DFT results

Within r²SCAN, SrTiInSi₂ (P2₁/m) is found to have a density of 4.74 g/cm³, an energy above competing phases of 75 meV/atom, a cohesive energy of 4.20 eV/atom and a states at Fermi level of 0.28 per eV per atom.
Within r²SCAN, Nb₃Ir₅ (Amm2) is found to have a density of 16.75 g/cm³, an energy above competing phases of 54 meV/atom, a cohesive energy of 7.45 eV/atom and a states at Fermi level of 0.60 per eV per atom.
Ca₅V₃O₁₂ (Pnma) was studied in r²SCAN+U, where its density equals 3.22 g/cm³.
Hf₂CoNi₉ (P4/mmm) was studied in r²SCAN, where its density equals 10.9 g/cm³.
IrO3F (P-1) was studied in r²SCAN+rVV10, where its density equals 6.61 g/cm³, its energy above competing phases equals 39 meV/atom and its cohesive energy equals 4.26 eV/atom.
Dy2Pd3Sb4 (P4mm) (no spin) was studied in r²SCAN+rVV10, where its density equals 9.38 g/cm³ and its states at Fermi level equals 0.471 per eV per atom.
Within r²SCAN+rVV10, In₄SnSe₈ (P-4) is found to have a density of 5.27 g/cm³, an energy above competing phases of 32 meV/atom and a cohesive energy of 3.33 eV/atom.
a-Ge₃₈Sb₂₅Se₃₇ was studied in r²SCAN+rVV10 (remark: a learned potential made the glass), where its density equals 5.233 g/cm³, its Young's modulus equals 34.133 GPa, its mean coordination equals 3.100, its mean bond length equals 2.582 Å and its formation energy equals -0.038 eV/atom.
Ni₁₀Ta₄₆Ti₄₄ amorphous alloy was studied in r²SCAN (remark: a learned potential made the glass), where its density equals 10.69 g/cm³, its mean coordination equals 12.4, its mean bond length equals 2.904 Å and its formation energy equals 0.0738 eV/atom.
stannite Cu₂ZnSiTe₄ was studied in r²SCAN, where its density equals 5.71 g/cm³, its energy above competing phases equals 12 meV/atom and its cohesive energy equals 3.11 eV/atom. Experiment gives it a density of 5.77 g/cm³ (stannite, 300 K, X-ray).
a-Ge₃₀S₃₉Se₃₁ was studied in r²SCAN+rVV10 (remark: a learned potential made the glass), where its density equals 3.270 g/cm³, its Young's modulus equals 13.356 GPa, its mean coordination equals 2.600, its mean bond length equals 2.291 Å and its formation energy equals -0.225 eV/atom.
Within r²SCAN+U, BaCu2V2O8 (I-42d) is found to have a density of 4.92 g/cm³ and an energy above competing phases of 1 meV/atom.
Within r²SCAN+rVV10, Y₂Mn₂Te₅ (Immm) is found to have a density of 5.27 g/cm³, an energy above competing phases of 67 meV/atom and a cohesive energy of 4.25 eV/atom.
Within r²SCAN, LiIrGa2 (Fm-3m) is found to have a density of 10.27 g/cm³, an energy above competing phases of -9 meV/atom, a cohesive energy of 4.13 eV/atom and a states at Fermi level of 0.36 per eV per atom.
Within r²SCAN, CaAg2WS4 (P1) is found to have a density of 5.22 g/cm³, an energy above competing phases of 65 meV/atom and a cohesive energy of 4.39 eV/atom.
Within r²SCAN, Zr3Mn8Zn (P3m1) is found to have a density of 6.75 g/cm³, an energy above competing phases of 62 meV/atom, a cohesive energy of 3.79 eV/atom and a states at Fermi level of 0.72 per eV per atom.
Within r²SCAN+rVV10, a-SiAlOxNy (Si:Al = 78:22, O:N = 36:64) (remark: a learned potential made the glass) is found to have a density of 2.89 g/cm³.
Within r²SCAN, Cu₂SiTe₂Se (Cmc2₁) is found to have a density of 5.62 g/cm³, an energy above competing phases of 63 meV/atom and a cohesive energy of 3.41 eV/atom.
GaAlTe2 (R3m) was studied in r²SCAN+rVV10, where its density equals 4.75 g/cm³, its energy above competing phases equals 2 meV/atom and its cohesive energy equals 3.38 eV/atom.
Within r²SCAN, Mg₂HgN₂ (I4/mmm) is found to have a density of 7.12 g/cm³, an energy above competing phases of 245 meV/atom and a cohesive energy of 3.06 eV/atom.
Within r²SCAN, Ca2La2O5 (C2/m) is found to have a density of 5.10 g/cm³ and a cohesive energy of 6.33 eV/atom.
Within r²SCAN, Y₃InO₆ (Ia-3) is found to have a density of 5.47 g/cm³, an energy above competing phases of 30 meV/atom and a cohesive energy of 6.52 eV/atom.
Cr3Si-type Ta₃Pt was studied in r²SCAN, where its density equals 17.80 g/cm³, its mean distance to the nearest neighbour equals 2.658 Å, its lattice constant a equals 5.164 Å and its mean distance from the Pt site to its 12 nearest neighbours equals 2.887 Å.
Ni₂PdO₄ (Cmmm) was studied in r²SCAN+U, where its density equals 6.40 g/cm³ and its energy above competing phases equals 13 meV/atom.